DFT results

MoV3O6 (R3) was studied in r2SCAN+U, where its gain of the lowest order found, collinear or not, over the try's own equals 0.0 meV per magnetic atom, its gain of a non-collinear order with the crystal held equals 0.0 meV per magnetic atom, its gain of a non-collinear order over the lowest collinear one equals 0.0 meV per magnetic atom, its gain of a non-coplanar order over the lowest flat or collinear one equals 0.0 meV per magnetic atom, its lead of the lowest order, collinear or not, over parallel spins equals 63.7 meV per magnetic atom and its magnetisation with spins free to turn equals 0.00 T.
Within r2SCAN+rVV10, AlMnSiPS3 (P3m1) is found to have a gain of the lowest order found, collinear or not, over the try's own of 0.0 meV per magnetic atom, a gain of a non-collinear order with the crystal held of 1.0 meV per magnetic atom, a gain of a non-collinear order over the lowest collinear one of 0.0 meV per magnetic atom, a gain of a non-coplanar order over the lowest flat or collinear one of 0.0 meV per magnetic atom, a lead of the lowest order, collinear or not, over parallel spins of 19 meV per magnetic atom and a magnetisation with spins free to turn of 0.00 T.